Calculated properties

Task: estimate the r2SCAN+rVV10 result for ordered Sn$_{0.5}$Ge$_{0.5}$Se$_{2}$ (No. 112).
Answer: electron DOS mass m$_{de}$ 0.19 m0, CB effective density of states at room temperature 2e+18 cm⁻³, E$_{CB2}$ − E$_{CB1}$ 0.86 eV, m$_{h}$* 1.2 m0, hole DOS effective mass 1.2 m0 and VB effective density of states at room temperature 3.3e+19 cm⁻³

Q: What does DFT-r2SCAN give for In$_{3}$Zn$_{8}$Sr$_{3}$ (No. 71)?
A: The C$_{11}$ is 98.7 GPa, the C$_{12}$ is 45.0 GPa, the C$_{13}$ is 15.4 GPa, the C$_{22}$ is 66.4 GPa, the C$_{23}$ is 35.7 GPa and the C$_{33}$ is 94.7 GPa.

Q: What does r2SCAN+U give for CrAl$_{3}$O$_{6}$ (No. 7)?
A: The Al–O nearest-neighbor distance is 1.84 Å and the Cr–O nearest-neighbor distance is 1.95 Å.

Task: estimate the DFT-r2SCAN result for Al$_{3}$FeV$_{12}$ (No. 47).
Answer: closest V–V contact distance 2.21 Å, V–Fe nearest-neighbor distance 2.58 Å and V–Al nearest-neighbor distance 2.63 Å

Task: estimate the r2SCAN+D3(BJ) result for Mo$_{2}$TiS$_{8}$ (No. 164) (external pressure of 1 GPa).
Answer: volume 22.6 Å^3/atom

Task: estimate the r2SCAN+rVV10 result for MgCaTe$_{2}$ (No. 59).
Answer: electron effective mass 0.45 m0

Task: estimate the DFT-r2SCAN result for AlNi$_{7}$Sb$_{2}$P$_{2}$ (No. 139).
Answer: N(E$_{F}$) including spin-orbit coupling 0.27 per eV per atom

Q: What does DFT-HSE06 give for Pb substituting for In (site 1 of 2) in In4GaAl3Sb8 (R3m) (1 in 8) (remark: doubtful: it includes the strain energy of another functional's geometry)?
A: The energy of substitution is 1.27 eV.

Task: estimate the r2SCAN+rVV10+SOC result for Cd$_{6}$Zr (No. 225) (remark: doubtful: it includes the strain energy of another functional's geometry).
Answer: E$_{form}$ 0.01 eV atom⁻¹

Task: estimate the DFT-r2SCAN result for Au$_{4}$Sr$_{2}$GeSi$_{3}$ (No. 115).
Answer: average Bader volume of Sr 18.0 Å³, average Bader volume of Au 24.8 Å³, average Bader volume of Ge 18.2 Å³ and average Bader volume of Si 16.8 Å³

Task: estimate the AM05 result for HgLiCsTe$_{2}$ (No. 119).
Answer: E$_{form}$ -0.88 eV atom⁻¹

Task: estimate the DFT-r2SCAN result for Fe2TaSn (Fm-3m).
Answer: L* 74, CIE 1976 a* coordinate 5, b* value 0.00 and C*$_{ab}$ 5

Task: estimate the r2SCAN+rVV10 result for I41/amd Sn(110) on P-3m1 ZrS2(0001).
Answer: shortest interatomic distance across the interface 2.82 Å and interfacial dipole shift -0.86 eV

Task: estimate the DFT-PBEsol result for NiPt$_{6}$Ru (No. 123) (remark: without LO-TO splitting).
Answer: highest-frequency Γ mode without LO–TO splitting 210 cm⁻¹

Task: estimate the DFT-r2SCAN result for Al$_{3}$Fe$_{3}$Ge$_{2}$ (No. 2).
Answer: site magnetic moment (max.) 1.94 μ_B, saturation magnetisation μ_0M_s 0.00 T and magnitude of the spin polarization at the Fermi level 0.00 %

Q: What does DFT-r2SCAN give for BaPdZnGa2 (I-4m2)?
A: The real part ε$_{1}$ of the complex permittivity for 633 nm light is -8.1 and the imaginary relative permittivity (2nk) at 633 nm is 15.